O4SnTi (Cm), H in an interstitial position by r2SCAN with HSE06 band edges (remark: further charges may be stable) => transition level above valence band (+1/0) 3.17 eV, transition level below conduction band (+1/0) 0.50 eV
Ag5Mg3 (Cmmm) by r²SCAN => density 7.16 g/cm³
lithium aluminate (LiAlO2) (I-42d) by HSE06 => lowest optical phonon at the zone centre (negative if imaginary) 305.0 cm⁻¹
Zr2Te3 (R-3), (0001) surface, ending in half a plane of Zr over 3 Te by r2SCAN+rVV10 => tensile surface stress averaged over directions -0.1 N/m
P3SiZr2 (P-4m2) by r²SCAN => formation energy -0.99 eV per atom
Cu9Ga2IrPt4 (P4/mmm) by r2SCAN+rVV10 => bulk modulus 203 GPa
Na2UO2(P2O7) (Pna21), N on O's site, site 4a at 0.04 0.53 0.78 by r2SCAN with HSE06 band edges => transition level above valence band (+1/0) 0.29 eV, transition level below conduction band (+1/0) 4.02 eV, transition level above valence band (0/-1) 2.09 eV, transition level below conduction band (0/-1) 2.22 eV
CeLiOP (P4/nmm) by r²SCAN => field gradient Vzz (Li) -0.06 ×10²¹ V/m², field gradient's asymmetry (Li) 0.00, quadrupole coupling size (Li) 0.058 MHz, highest NQR line (Li) 0.029 MHz, field gradient Vzz (P) -0.49 ×10²¹ V/m², field gradient's asymmetry (P) 0.00
AlGa5Y (P4/mmm) by r²SCAN => field gradient Vzz (Y) 1.32 ×10²¹ V/m², field gradient's asymmetry (Y) 0.00, field gradient Vzz (Al) -0.81 ×10²¹ V/m², field gradient's asymmetry (Al) 0.00, quadrupole coupling size (Al) 2.88 MHz, highest NQR line (Al) 0.863 MHz
CaF6Te (Fm-3m) by r²SCAN => magnetic moment 0.00 μB per atom
PNO (Cc), +1.5% biaxial strain in the (001) plane by r²SCAN => calculated smallest direct gap 6.230 eV
PdRuTi4 (P4/mmm), -1% (001) biaxial strain by r²SCAN => lowest optical phonon at the zone centre (negative if imaginary) 105.4 cm⁻¹
Mg5SeTe4 (P3m1), (11-20) surface, outermost layer Mg5SeTe4, subsurface Mg5SeTe4 by r2SCAN+rVV10 => surface energy 0.43 J/m²
Immm V3B4(001) on P-4m2 AlInAs2(001) [zincblende (100)] by r2SCAN+rVV10 => shortest distance across 2.53 Å, interface dipole 0.13 eV
cesium fluorochromate (CsCrO3F) (Cc) by HSE06, on the structure from r2SCAN => electronic permittivity in HSE06 2.48
ScSb in contact with c-BN (001) by r2SCAN with HSE06 band edges (remark: this method failed its lab check) => electron barrier 3.67 eV, hole barrier 2.11 eV